Li2BC2 (I4/mmm) by r²SCAN+SOC => volume of the conventional unit cell (10 atoms) 97.50 Å³